At the r2SCAN+U, at the ground state's structure level, CaAl$_2$ON$_2$ in Cmc2$_1$ shows an estimated depth of the Ce³⁺ 5d level below the conduction band edge of 0.98 eV.